Simulation summary

We ran B3LYP on NaGe3P3 (Pmc21, No. 26) and found that its ΔHf is -0.23 eV/atom.
We ran r²SCAN on Ca2Pd6SiP (Pmmn, No. 59) and found that its ΔHf is -0.75 eV/atom.
When NiOs2O6 (P42/mnm, No. 136) is calculated with r²SCAN, the ΔHf is -1.17 eV/atom.
When CoPtGeSi3 (R3m, No. 160) is calculated with PBEsol, the ΔHf is -0.48 eV/atom.
When Ga3PAsSb (Imm2, No. 44) is calculated with rSCAN (remark: doubtful: it includes the strain energy of another functional's geometry), the ΔHf is -0.35 eV/atom.
We ran r²SCAN on MgNiGa (Imma) and found that its ΔHf is -0.37 eV/atom.
When Ti2MnIr2PdGa2 (P-4m2, No. 115) is calculated with r²SCAN, the ΔHf is -0.71 eV/atom.
When Ba5Au3 (P63/mcm, No. 193) is calculated with r²SCAN, the ΔHf is -0.59 eV/atom.